Simulation summary

compound, symmetry, case, method, remark, result
CaFe2Si4O12, "C2, no. 5", at 300 K, r2SCAN+U, -, lattice component of thermal conductivity (κ_l) 5.5 W/(m K); isotopically pure κ_ph 5.5 W/(m K); κ_L at 100 nm grain size 3.8 W/(m K); lattice heat diffusivity 2.3 mm²/s; C_V per unit volume 2.39 MJ/(m³ K); heat-capacity-weighted anharmonic linewidth (% of frequency) 1.5
Sc2Nb3Si3, "Amm2, no. 38", -, r2SCAN+rVV10, -, B_0 150 GPa
Mn3Pt12Cu, "P4/mmm, no. 123", -, SevenNet-0 (machine-learned potential), -, G_Hill 42.14 GPa; VRH-averaged elastic modulus E 118.8 GPa; second-order elastic constant C11 257.5 GPa; second-order elastic constant C12 199.3 GPa; second-order elastic constant C13 197.5 GPa; second-order elastic constant C33 260.4 GPa
Ba2Ag2ZnO2Se2, "I4/mmm, no. 139", -, DFT (r2SCAN), has imaginary modes, largest imaginary phonon frequency -293 cm-1; maximum phonon frequency 465 cm-1; zone-center wavenumber ν_LO of the highest longitudinal mode 406 cm-1
Sr3Zn2Bi4, "C2/m, no. 12", (10-1) face, r2SCAN+rVV10, -, work function Φ 3.7 eV
orthorhombic antiperovskite Ba3SiO, -, -, r2SCAN + spin-orbit coupling, "The undoped crystal's own electrons and holes change the coefficient by 10 μV/K or more up to 10¹⁹ per cm³ at 600 K and up to 10²⁰ at 900 K, and the second set's often at heavier doping and lower temperature too. Those values, of which some even have their sign reversed, hang on the gap, and on giving electrons and holes the same relaxation time. r2SCAN usually makes a gap too narrow. HSE06 gives these bands a gap of 0.60 eV", undoped conductivity σ along lattice vector c divided by scattering time τ at 300 K 0.00043 ×10¹⁸ per Ω m s; undoped conductivity σ along lattice vector c divided by scattering time τ at 600 K 0.083 ×10¹⁸ per Ω m s; undoped conductivity σ along lattice vector c divided by scattering time τ at 900 K 0.66 ×10¹⁸ per Ω m s
AlNbO4, "I-4m2, no. 119", -, AM05, -, enthalpy of formation -2.8 eV per atom
Cs2TlWF6, "Fm-3m, no. 225", -, r2SCAN+U, -, magnetic moment per atom 0.3 μ_B/atom